Computed values

As2 Ga5 N2 P1 [R3m]; LDA; cell volume (hexagonal axes) 511.2 Å³; number of atoms in the cell 30
I2 Li4 O1 [I4/mmm]; LDA; conventional cell volume (14 atoms) 237.0 Å³
Mn1 Ni4 Pd2 Pt1 [P4/mmm]; LDA; unit-cell volume (8 atoms) 95.78 Å³
Ag2In2SnSb [R3m]; LDA; unit-cell volume (hexagonal axes) 427.7 Å³; number of atoms in the cell 18
Nb1 Ta1 [P2$_1$/m]; PET-OMAD-S (machine-learned potential); cell volume V 70.47 Å³; number of formula units Z 2
ordered Hf$_{0.5}$Zr$_{0.5}$WMo [Imm2]; PET-MAD-S 1.6 (machine-learned potential); volume of the unit cell (12 atoms) 218.3 Å³; volume per atom 18.19 Å³
ZrNbAlC [P-6m2]; r²SCAN; unit cell volume (Z = 2) 126.3 Å³
Nb2 Ta1 W3 [P2/m]; PBEsol; unit cell volume (Z = 1) 98.94 Å³
CsYIr4Ge4 [P4/mmm]; r2SCAN+rVV10; volume of the unit cell 209.3 Å³; number of formula units Z 1
Tl2CoBr4 [P21/m]; r2SCAN+U+rVV10; unit cell volume (14 atoms) 444.6 Å³
ordered Na$_{0.5}$Li$_{0.5}$TaS$_2$ [P$\bar{3}$m1]; r²SCAN; unit cell volume (8 atoms) 133.2 Å³
Gd1 Pd1 Si1 [Pmmn]; r²SCAN; unit cell volume (24 atoms) 459.1 Å³